DFT results

| compound | space group | method | result |
|---|---|---|---|
| Sr2Rh4Sn3Bi | P-4m2 | r2SCAN | energy above the convex hull 52 meV atom⁻¹; cohesion energy 4.36 eV/atom; D(E_F) 0.56 per eV per atom; γ_band 13.2 mJ/(mol K²); mass per unit volume 8.44 g/cm3; formation energy with SOC -0.601 eV/atom |
| LaPd4In6 | I-42m | r2SCAN | energy above the convex hull 25 meV atom⁻¹; cohesion energy 3.78 eV/atom; D(E_F) 0.33 per eV per atom; γ_band 8.5 mJ/(mol K²); mass per unit volume 8.48 g/cm3 |
| SrAg2Ge2 | I4/mmm | r2SCAN | energy above the convex hull 0.0 meV atom⁻¹; cohesion energy 3.42 eV/atom; D(E_F) 0.29 per eV per atom; γ_band 3.40 mJ/(mol K²); mass per unit volume 6.93 g/cm3 |
| La3Mg2Al7 | R-3m | r2SCAN | energy above the convex hull 13 meV atom⁻¹; cohesion energy 3.78 eV/atom; D(E_F) 0.37 per eV per atom; γ_band 10.3 mJ/(mol K²); mass per unit volume 4.11 g/cm3 |